DFT results

- CsRbMnBr$_{4}$ (P2$_{1}$/m, No. 11): r2SCAN+U+rVV10 atomic volume 36.4 A^3/atom
- Zn$_{2}$CdHgS$_{3}$Se (Amm2, No. 38), +2.25% biaxial strain in the (100) plane: PET-OMat-S (machine-learned potential) atomic volume 24.7 A^3/atom
- ZrZnSi (P$\bar{6}$m2, No. 187): LDA atomic volume 15.9 A^3/atom
- Ta$_{2}$NiSi$_{2}$ (C2/m, No. 12): r2SCAN atomic volume 14.0 A^3/atom